At the PET-OMat-S (machine-learned potential) level, MnNi2Al [P4/mmm] shows a shear modulus (Hill average) of 54.07 GPa, a Young's modulus (Hill average) of 145.4 GPa, a Poisson's ratio (Hill average) of 0.345, a longitudinal speed of sound in a polycrystal of 5.785 km/s, a transverse speed of sound in a polycrystal of 2.816 km/s and an elastic Debye temperature of 409.9 K.

At the r²SCAN+rVV10 level, NdYb3S6 [P21/m] (at 600 K) shows a frequency below which heat is carried (50%) of 42 cm-1 and a frequency below which heat is carried (90%) of 96 cm-1.

According to r²SCAN, a (102)-oriented Ag2GaBSe4 surface [I-4] has a surface energy of 0.33 J/m2.

According to LDA, Na2Pd3B [P6/mmm] has a density of 6.29 g/cm³, an energy above competing phases of 76 meV/atom and a states at Fermi level of 0.27 per eV per atom.

According to r²SCAN+rVV10, antiperovskite Sr3SbN [Pm-3m] has a highest mode slope of 7.5 cm-1/GPa, a highest mode Gruneisen parameter of 1.53, a least Gruneisen parameter of modes from 50 cm-1 of 0.3 and a bulk modulus of 52 GPa.

According to r²SCAN+U, Na4Co7O14 [P-6] has a hole mass (in the ab plane) of 25 m_e and a hole mass (along c) of 5.0 m_e.

According to MACE-MPA-0 (machine-learned potential), SrCoNiP2 [C2] has a volume of 17.0 Å³/atom.

According to r²SCAN shifted to the HSE06 gap, NaPdPS4 [I4/mcm] has a refractive index at long wavelengths of 2.27, an electronic permittivity of 5.17, a refractive index at 589 nm of 2.44, a birefringence at long wavelengths of 0.537, a birefringence at 589 nm of 0.719 and an onset of direct absorption at 1 per μm of 3.10 eV.